Computed values

Crystal & Symmetry & Case & Theory & Remark & Result \\
\hline
ErPbH & P4/nmm & (110) surface & r2SCAN+rVV10 & - & surface energy γ 0.89 J/m² \\
P21/c Sr2B2O5(001) on R-3m Sr3V2O8(01-12) & - & - & r2SCAN+rVV10 & - & ideal work of separation 1.32 J/m²; minimum interfacial distance 2.37 angstrom; interface dipole (ID) -0.85 eV \\
Pm-3m ZrRh3(100) on P4mm BaTiO3(100) & - & - & r2SCAN+rVV10 with HSE06 band edges & this method failed a lab check: a barrier's change between two metals on one substrate & barrier height Φ_Bn 0.22 eV; barrier height Φ_Bp 3.06 eV \\
trigonal MgPt2YZn2 & P-3m1, No. 164 & - & r²SCAN & - & real permittivity ε′ at 633 nm -6.0; ε″(633 nm) 17 \\
monoclinic CuLa2O12Se4 & P2_1/c, No. 14 & - & r²SCAN & - & maximum phonon wavenumber 845 1/cm; average phonon frequency 344 1/cm; θ_D (from mean phonon frequency) 661 K; largest phonon band gap 93 1/cm; vibrational energy at 0 K 64.0 meV per atom; constant-volume specific heat capacity at 298 K 0.429 kJ/(kg K) \\
tetragonal IrLaMnSi2 & I-4m2, No. 119 & - & r²SCAN & - & main component V_zz of the EFG tensor at La -5.38 ×10²¹ V/m²; η_Q(La) 0.37; magnitude of C_Q(La) 26.8 MHz; frequency of the uppermost La NQR line 5.66 MHz; main component V_zz of the EFG tensor at Mn 0.94 ×10²¹ V/m² \\
Sc5Mg2RuRh2 & P4/mbm & - & r²SCAN & - & g(E_F) 0.60 per eV per atom \\
trigonal Bi2Br2STe & P3m1, No. 156 & - & PET-MAD-S 1.6+D3(BJ) (machine-learned potential) & - & lowest optical phonon frequency at Γ (imaginary shown as negative) 20.18 1/cm \\